First-principles data

formula	symmetry	method	result
CoPtAsO6	P-31c	r2SCAN+U	main component Vzz of the EFG tensor at Co 8.78 ×10²¹ V/m²; EFG asymmetry parameter η at the Co site 0.00; unsigned quadrupole coupling constant (QCC) of Co 89.2 MHz; frequency of the uppermost Co NQR line 19.1 MHz; main component Vzz of the EFG tensor at As 3.31 ×10²¹ V/m²; EFG asymmetry parameter η at the As site 0.00
Ba4GaBr3	P2/c, #13	r2SCAN+rVV10	main component Vzz of the EFG tensor at Ga 3.07 ×10²¹ V/m²; EFG asymmetry parameter η at the Ga site 0.27; unsigned quadrupole coupling constant (QCC) of Ga 12.7 MHz; frequency of the uppermost Ga NQR line 6.41 MHz
AuSnTe3	P-1, #2	r2SCAN+rVV10	main component Vzz of the EFG tensor at Sn -11.0 ×10²¹ V/m²; EFG asymmetry parameter η at the Sn site 0.40
Pr4Si3S12	R3c, #161	r²SCAN	main component Vzz of the EFG tensor at Si 1.98 ×10²¹ V/m²; EFG asymmetry parameter η at the Si site 0.77
KCrVBr6	P-31c, #163	r2SCAN+U+rVV10	main component Vzz of the EFG tensor at Br -21.6 ×10²¹ V/m²; EFG asymmetry parameter η at the Br site 0.95; unsigned quadrupole coupling constant (QCC) of Br 161 MHz; frequency of the uppermost Br NQR line 91.8 MHz
C8H8CuF6N4Sb	P-1	r2SCAN+rVV10	main component Vzz of the EFG tensor at Cu 12.1 ×10²¹ V/m²; EFG asymmetry parameter η at the Cu site 0.06; unsigned quadrupole coupling constant (QCC) of Cu 64.3 MHz; frequency of the uppermost Cu NQR line 32.2 MHz; main component Vzz of the EFG tensor at Sb 0.97 ×10²¹ V/m²; EFG asymmetry parameter η at the Sb site 0.39
Na2Mg2(SO4)3	C2/c, #15	r²SCAN	main component Vzz of the EFG tensor at Mg 0.41 ×10²¹ V/m²; EFG asymmetry parameter η at the Mg site 0.20; unsigned quadrupole coupling constant (QCC) of Mg 1.95 MHz; frequency of the uppermost Mg NQR line 0.581 MHz
C8H5KO4	Pca21, #29	r2SCAN+rVV10	main component Vzz of the EFG tensor at K 1.48 ×10²¹ V/m²; EFG asymmetry parameter η at the K site 0.32; unsigned quadrupole coupling constant (QCC) of K 2.15 MHz; frequency of the uppermost K NQR line 1.10 MHz
MgMnSi4O10	P4/ncc	r2SCAN+U	main component Vzz of the EFG tensor at Mg 0.63 ×10²¹ V/m²; EFG asymmetry parameter η at the Mg site 0.00; unsigned quadrupole coupling constant (QCC) of Mg 3.03 MHz; frequency of the uppermost Mg NQR line 0.909 MHz; main component Vzz of the EFG tensor at Mn 15.6 ×10²¹ V/m²; EFG asymmetry parameter η at the Mn site 0.00
PbBrCl	Pnma, #62	r2SCAN+rVV10	main component Vzz of the EFG tensor at Cl -3.38 ×10²¹ V/m²; EFG asymmetry parameter η at the Cl site 0.28; unsigned quadrupole coupling constant (QCC) of Cl 6.68 MHz; frequency of the uppermost Cl NQR line 3.38 MHz
YIr4Si2	P42/mnm, #136	r²SCAN	main component Vzz of the EFG tensor at Y 5.75 ×10²¹ V/m²; EFG asymmetry parameter η at the Y site 0.87; main component Vzz of the EFG tensor at Si 2.28 ×10²¹ V/m²; EFG asymmetry parameter η at the Si site 0.51
Mg8Ga2Si	C2/m	r²SCAN	main component Vzz of the EFG tensor at Ga 3.00 ×10²¹ V/m²; EFG asymmetry parameter η at the Ga site 0.82; unsigned quadrupole coupling constant (QCC) of Ga 12.4 MHz; frequency of the uppermost Ga NQR line 6.86 MHz; main component Vzz of the EFG tensor at Si 1.38 ×10²¹ V/m²; EFG asymmetry parameter η at the Si site 0.20
LaY6Te8	Fm-3m, #225	r2SCAN+rVV10	main component Vzz of the EFG tensor at La 0.00 ×10²¹ V/m²; main component Vzz of the EFG tensor at Y -1.29 ×10²¹ V/m²; EFG asymmetry parameter η at the Y site 0.93
LaPdSbO6	P-31c, #163	r²SCAN	main component Vzz of the EFG tensor at La -12.6 ×10²¹ V/m²; EFG asymmetry parameter η at the La site 0.00; unsigned quadrupole coupling constant (QCC) of La 62.7 MHz; frequency of the uppermost La NQR line 13.4 MHz; main component Vzz of the EFG tensor at Sb 4.82 ×10²¹ V/m²; EFG asymmetry parameter η at the Sb site 0.00
CsSb2F7	C2/c, #15	r²SCAN	main component Vzz of the EFG tensor at Cs 3.84 ×10²¹ V/m²; EFG asymmetry parameter η at the Cs site 0.25; unsigned quadrupole coupling constant (QCC) of Cs 0.319 MHz; frequency of the uppermost Cs NQR line 0.068 MHz; main component Vzz of the EFG tensor at Sb -35.6 ×10²¹ V/m²; EFG asymmetry parameter η at the Sb site 0.07
BaCe2ZnS5	I4/mcm, #140	r²SCAN	main component Vzz of the EFG tensor at Ba -3.63 ×10²¹ V/m²; EFG asymmetry parameter η at the Ba site 0.09; unsigned quadrupole coupling constant (QCC) of Ba 20.7 MHz; frequency of the uppermost Ba NQR line 10.4 MHz; main component Vzz of the EFG tensor at Zn -2.83 ×10²¹ V/m²; EFG asymmetry parameter η at the Zn site 0.04